Simulation summary

We ran r2SCAN on LaAlO3 (space group P-1) and found that its volume of the unit cell is 456.6 Å³ and its number of atoms in the cell is 30.